First-principles data

cubic Laves phase LaRu$_{2}$ by GGA-PBEsol → lowest optical phonon at the zone centre (negative if imaginary) -50.30 cm⁻¹